First-principles data

Hg$_3$BeSe$_4$ in I$\bar{4}$2m by r²SCAN, quasi-harmonic to first order => mean linear thermal expansion coefficient at 300 K from r2SCAN 7.1 ppm/K, r2SCAN average linear TEC in the range 300–1000 K 7.8 ppm/K, mode-averaged Grüneisen parameter at 300 K calculated with the r²SCAN functional 0.78, isochoric temperature derivative of pressure at 300 K from r2SCAN 1.17 MPa/K